Simulation summary

| Crystal | Space group | Case | Method | Magnetic ions' share of the states at the poorer edge of the gap by DMFT, taken as 0 if there is no gap or a wide band sets it [%] |
|---|---|---|---|---|
| TiAl₂ | Cmmm | - | PBEsol+DMFT at 600 K with a fixed double counting | 0.00 |
| FeRh₄Ga₅ | P4/mmm | - | PBEsol+DMFT at 600 K with a fixed double counting | 0.00 |
| CrTiNb8O7 | P4/mmm | double counting: following, bands: pbesol, kelvin: 600 | PBEsol+DMFT at 600 K | 0.00 |
| Ru2TiGe | Fm-3m | double counting: fixed, bands: pbesol, kelvin: 600 | PBEsol+DMFT at 600 K with a fixed double counting | 0.00 |
| Ta₃V₆MnSi₂ | P3m1 | double counting: fixed, bands: r2scan, kelvin: 600 | r²SCAN+DMFT at 600 K with a fixed double counting | 0.00 |
| Ti₆Ga₂C | P3̄m1 | double counting: fixed, bands: pbesol, kelvin: 600 | PBEsol+DMFT at 600 K with a fixed double counting | 0.00 |
| Rh₃V₂O₁₀ | P4̄2₁m | double counting: following, bands: pbesol, kelvin: 600 | PBEsol+DMFT at 600 K | 0.00 |
| Ru₃V₂O₁₀ | P4₂/mnm | double counting: fixed, bands: pbesol, kelvin: 600 | PBEsol+DMFT at 600 K with a fixed double counting | 0.00 |
| Ni₂Cu | P3̄m1 | double counting: fixed, kelvin: 600 | PBEsol+DMFT at 600 K with a fixed double counting | 0.00 |
| iron monoaluminide | P4/mmm | - | PBEsol+DMFT at 600 K with a fixed double counting | 0.00 |
| Mn₂Fe₅Al | P4/mmm | j: 0.85, double counting: fixed, bands: pbesol, kelvin: 600 | PBEsol+DMFT at 600 K with J = 0.85 eV and a fixed double counting | 0.00 |
| manganese orthotitanate | P4₃22 | u: 6.6, double counting: following, bands: pbesol, kelvin: 600 | PBEsol+DMFT at 600 K with U = 6.6 eV | 2 |